compound  space group  case  theory  r2SCAN ω_min over optical modes at Γ and cell-doubling modes [cm⁻¹]
NaLaTe2  R-3m  element: Na  r2SCAN meta-GGA  27